Calculated properties

Within r2SCAN+rVV10, YBiOS₂ (P4/nmm) is found to have a volume of 21 Å³ per atom. Within r²SCAN, Cr₅Ga (P3̄m1) is found to have a volume of 13 Å³ per atom. MnPd₃Ag₄ (Immm) (ferromagnetic order) was studied in r²SCAN, where its volume equals 16 Å³ per atom. Within r2SCAN+U, ZnMnO₂ (Cm) is found to have a volume of 13 Å³ per atom. Within EAM (force field), Mo5W (Cmmm) is found to have a volume of 16 Å³ per atom. Within r2SCAN+rVV10, Cs₂SrSnI₆ (P2₁/c) is found to have a volume of 45 Å³ per atom. SrMg₃Be₄Si₈P₁₆ (P4̄) was studied in LAK, where its volume equals 20 Å³ per atom. Within HSE, BaSrZnAg (F4̄3m) is found to have a volume of 33 Å³ per atom. La₆Sn₂SbSe₃ (C2/m) was studied in r2SCAN+rVV10, where its volume equals 32 Å³ per atom. CrFe₄Al₃ (P4/mmm) was studied in r²SCAN, where its volume equals 12 Å³ per atom. Within r²SCAN, Fe₃Ni₇Pd₂ (C2/m) is found to have a volume of 12 Å³ per atom. Au₃Rh (Pm3̄m) was studied in HSE, where its volume equals 16 Å³ per atom.